UMn2 (space group Cmcm) was studied in GGA-PBEsol, where its volume of the unit cell (24 atoms) equals 327.7 Å³.